DFT results

| Formula | Space group | Functional | Volume of the unit cell [Å³] | Number of atoms in the cell |
|---|---|---|---|---|
| HfZrCTe | No. 186 | PET-MAD-S 1.6 (machine-learned potential) | 142.3 | 8 |